First-principles data

compound	space group	case	theory	remark	result
monoclinic C₄O₂Se₄	P2₁/c, No. 14	ε_biax = -0.75% in the (010) plane	r²SCAN+D3(BJ)	-	hole mass (harmonic mean over directions) 2.961 m_e; energy relative to the unstrained cell 0.311 meV/atom; mean in-plane stress, positive in tension -0.370 GPa
orthorhombic K₄IBrCl₂F₄	Amm2, No. 38	-	r²SCAN	-	hole mass (harmonic mean over directions) 1.646 m_e; highest zone-centre vibration of the computed cell 358.3 cm⁻¹; energy of mixing from K2BrClF2 and K2IClF2 in the I4mm structure -2.055 meV/atom
cubic CaF₂	-	+0.5% [111] uniaxial strain	TASK	-	hole mass (harmonic mean over directions) 2.138 m_e
monoclinic MgCd₂BeS₄	Pm, No. 6	-	AM05+U+SOC	-	hole mass (harmonic mean over directions) 0.554 m_e
CaNiBr6	R-3	-	r²SCAN+rVV10	doubtful	hole mass (harmonic mean over directions) 2.214 m_e
LiZrIrPb	F-43m	-	r²SCAN	-	hole mass (harmonic mean over directions) 0.604 m_e
WCl6	R-3	+2.25% shear strain between [1-100] and [11-20]	rev-vdW-DF2	doubtful	hole mass (harmonic mean over directions) 1.265 m_e
monoclinic PbZn₂HgSe₂Te₂	Cm, No. 8	-	GGA-PBEsol	-	hole mass (harmonic mean over directions) 0.684 m_e; shear modulus (Hill average) 10.91 GPa; Young's modulus (Hill average) 29.21 GPa; Poisson's ratio (Hill average) 0.339; longitudinal speed of sound in a polycrystal 2.553 km/s
orthorhombic KH₂I	Pmmn, No. 59	-	DFT-LDA	doubtful	hole mass (harmonic mean over directions) 1.585 m_e
triclinic C₄H₅N₃O₅	P1̄, No. 2	-	r²SCAN+D3(BJ)	doubtful	hole mass (harmonic mean over directions) 3.467 m_e
As2SSe2	C2/m	at 1 GPa	LDA+SOC	-	hole mass (harmonic mean over directions) 0.405 m_e
triclinic Ag₄Ga₄S₆TeSe	P1, No. 1	-	GGA-PBEsol	-	hole mass (harmonic mean over directions) 0.283 m_e
Na2N3I	P4/mbm	-	GGA-PBEsol	doubtful	hole mass (harmonic mean over directions) 0.758 m_e
orthorhombic CsMg₃CdAs₃	Pmm2, No. 25	-	r²SCAN	-	hole mass (harmonic mean over directions) 1.240 m_e; shear modulus (Hill average) 19.47 GPa; Young's modulus (Hill average) 48.08 GPa; Poisson's ratio (Hill average) 0.234; longitudinal speed of sound in a polycrystal 3.683 km/s
CsK5P2	P3m1	on the lattice of RbK5P2	r²SCAN-L	doubtful	hole mass (harmonic mean over directions) 2.172 m_e
monoclinic GeSeS	P2₁/c, No. 14	2/2 SL	rev-vdW-DF2	-	hole mass (harmonic mean over directions) 0.453 m_e